Computed values

[GGA-PBEsol] tetragonal SrCo2As2 (strontium cobalt arsenide) (space group I4/mmm): N(E) within ~0.2 eV of E_F = 0.731 states/eV per atom, spin polarization ratio near the Fermi energy = 30.62 %, max. atomic spin moment m_s = 0.391 μ_B
[r²SCAN] TaNbZn4 (space group F-43m): lightness in the CIE L*a*b* color space = 76, colour parameter a* = 1, color parameter b* = 4, C*_ab = 4
[r2SCAN + spin-orbit coupling] scheelite-type AgIO4 (remark: The undoped crystal's own electrons and holes change the coefficient by 10 μV/K or more up to 10¹⁸ per cm³ at 300 K, up to 10²⁰ at 600 K and up to 10²¹ at 900 K, and the second set's often at heavier doping and lower temperature too. Those values, of which some even have their sign reversed, hang on the gap, and on giving electrons and holes the same relaxation time. r2SCAN usually makes a gap too narrow. HSE06 gives these bands a gap of 1.62 eV; The holes are so heavy that they may hop rather than move in bands, which the calculation assumes): thermopower of the undoped material at 300 K assuming DOS-proportional scattering = -617 μV K⁻¹, thermopower of the undoped material at 600 K assuming DOS-proportional scattering = -284 μV K⁻¹, thermopower of the undoped material at 900 K assuming DOS-proportional scattering = -185 μV K⁻¹
[r2SCAN+U+rVV10] Cs4CaMn3Cl12 (space group Im-3m): total magnetic moment per atom = 0.0 Bohr magnetons per atom
[HSE03] orthorhombic CaSn2Te3 (calcium tin telluride) (space group Immm), (100)-oriented surface, 11.2 Å film: theoretical bandgap = 0.5 eV
[r2SCAN + spin-orbit coupling] bismuthinite (Bi2S3) (space group Pnma), electrons (remark: The undoped crystal's own electrons and holes change the coefficient by 10 μV/K or more up to 10¹⁸ per cm³ at 900 K, and the second set's often at heavier doping and lower temperature too. Those values hang on the gap, and on giving electrons and holes the same relaxation time. r2SCAN usually makes a gap too narrow): maximum power factor divided by relaxation time at 300 K = 4.9 ×10¹⁰ W/(m K² s), maximum power factor divided by relaxation time at 600 K = 10 ×10¹⁰ W/(m K² s), maximum power factor divided by relaxation time at 900 K = 15 ×10¹⁰ W/(m K² s)
[HSE] monoclinic GeLiO5Sb (space group C2/c): theoretical bandgap = 4.4 eV
[MACE-MPA-0 (machine-learned potential)] cubic K2TaI6 (potassium tantalum iodide) (space group Fm-3m): arithmetic mean of the Voigt and Reuss shear moduli = 5.93 GPa, modulus of elasticity (Hill average) = 15.18 GPa, stiffness matrix element C11 = 17.44 GPa, stiffness matrix element C12 = 8.49 GPa, stiffness matrix element C44 = 7.16 GPa, VRH Poisson's ratio = 0.280